orthorhombic Be2PN3 (Cmc2_1) by r²SCAN -> energy above hull 0.0 meV/atom, cohesive energy 5.39 eV/atom, density 3.23 g/cm³
monoclinic TlMnSnBr5 (C2/c) by r2SCAN+U+rVV10 -> energy above hull 88 meV/atom, density 4.65 g/cm³, formation energy with spin-orbit coupling -0.924 eV/atom